With r2SCAN, we obtain for a neutral Ag vacancy in ScAgSe2 [P-421m] (32-atom cell, from the pure elements) an energy of formation of 0.45 eV.
With HSE06, we obtain for a neutral sulfur interstitial (Sᵢ) in monoclinic La₆NSe₃S₂ [C2/m] (36-atom cell, from the pure elements) (remark: doubtful: it includes the strain energy of another functional's geometry) an energy of formation of -2.57 eV.
With r²SCAN+SOC, we obtain for a neutral zirconium monovacancy (VZr) in rhombohedral BaZrP₂ [R3̄m] (28-atom cell, from the pure elements) an energy of formation of 7.68 eV.
Calculations on a neutral tellurium monovacancy (VTe) (3-fold site) in triclinic Ba₂NiTe₄O₁₀Cl₂ [P1̄] (38-atom cell, from the pure elements) with r2SCAN yield an energy of formation of 6.51 eV.
Calculations on a neutral boron interstitial (Bᵢ) in tetragonal Co₂AuSe₄ [I4₁/amd] (28-atom cell, from the pure elements) with HSE06 (remark: doubtful: it includes the strain energy of another functional's geometry) yield an energy of formation of 1.82 eV.
Calculations on a neutral oxygen monovacancy (VO) (next to 1 Cu and 3 Ga) in cubic CuGa₄AlO₈ [F4̄3m] (28-atom cell, from the pure elements) with r2SCAN yield an energy of formation of 3.89 eV.
With SevenNet-l3i5 (machine-learned potential), we obtain for a neutral As vacancy in Ba2Au2SnAs [P-6m2] (24-atom cell, from the pure elements) an energy of formation of 1.44 eV.
With PBEsol, we obtain for a neutral Bi vacancy in CaMn2Bi2 [P-3m1] (30-atom cell, from the pure elements) an energy of formation of 2.61 eV.
Calculations on a neutral iron monovacancy (VFe) (next to 2 Co, 4 Fe, 2 Mn and 4 Ni) in monoclinic MnFe₄CoNi₂ [P2/m] (32-atom cell, from the pure elements) with PBEsol (remark: doubtful) yield an energy of formation of 2.16 eV.
With MS1, we obtain for neutral antisite calcium on the gold sublattice (CaAu) (next to 10 Au and 2 Ca) in cubic CaAu₇ [Fm3̄m] (32-atom cell, Ca-rich) (remark: doubtful: it includes the strain energy of another functional's geometry) an energy of formation of -1.45 eV.
Calculations on a neutral C interstitial in ZrNb2N3 [R32] (48-atom cell, from the pure elements) with r2SCAN yield an energy of formation of 4.59 eV.
Calculations on a neutral cadmium monovacancy (VCd) (site 4 of 4) in monoclinic MgCd₂S₂Se [Cm] (36-atom cell, from the pure elements) with r2SCAN yield an energy of formation of 3.94 eV.
With PBEsol, we obtain for neutral antisite gallium on the arsenic sublattice (GaAs) (site 1 of 4) in monoclinic In₄Ga₃P₃As₄ [Cm] (42-atom cell, from the pure elements) (remark: doubtful: it relaxed to a cell whose proportions differ from the given one's by over 8%) an energy of formation of 1.80 eV.
With r2SCAN, we obtain for a neutral H interstitial in HfPt6Cu [P4/mmm] (32-atom cell, from the pure elements) an energy of formation of 0.27 eV.
With PBEsol, we obtain for a neutral tantalum monovacancy (VTa) (next to 4 Mo and 4 Ta) in orthorhombic Ta₂WMo₂ [Fmm2] (35-atom cell, from the pure elements) an energy of formation of 3.94 eV.
Calculations on a neutral sulfur monovacancy (VS) (site 1 of 4) in a sheet of Hf₃PtS₈ (36-atom cell, from the pure elements) with MACE-MPA-0 (machine-learned potential) yield an energy of formation of 1.25 eV.
Calculations on a neutral lutetium monovacancy (VLu) in rhombohedral Lu₃ScO₆ [R3̄] (Lu-rich) with r2SCAN yield an energy of formation of 14.05 eV.
Calculations on neutral antisite titanium on the scandium sublattice (TiSc) in tetragonal ScTi₂Ir₉ [P4/mmm] (48-atom cell, from the pure elements) with HSE06 (remark: doubtful: it includes the strain energy of another functional's geometry) yield an energy of formation of -0.60 eV.
Calculations on neutral antisite antimony on the manganese sublattice (SbMn) (site 2 of 2) in tetragonal Mn₃Pd₁₂Sb [P4/mmm] (32-atom cell, from the pure elements) with PBEsol yield an energy of formation of -0.97 eV.
Calculations on a neutral tellurium monovacancy (VTe) (site 3 of 9) in triclinic InSb₅Te₉ [P1] (30-atom cell, from the pure elements) with r²SCAN+D3(BJ) yield an energy of formation of 1.87 eV.
Calculations on a neutral Pt vacancy (10-fold site) in HfPtAl [P-62c] (36-atom cell, from the pure elements) with PBEsol yield an energy of formation of 4.16 eV.
With BLYP, we obtain for a neutral hydrogen interstitial (Hᵢ) in cubic Ca₂RhPd [Fm3̄m] (32-atom cell, from the pure elements) (remark: doubtful: it includes the strain energy of another functional's geometry) an energy of formation of -0.52 eV.
Calculations on a neutral Be vacancy in MgBe2Se3 [Cc] (site 4a at 0.5 0.24 0.99, Be-rich) with r2SCAN yield an energy of formation of 3.89 eV.
With r2SCAN, we obtain for a neutral aluminum monovacancy (VAl) in monoclinic AlRuO₄ [P2₁/c] (Al-rich) an energy of formation of 10.49 eV.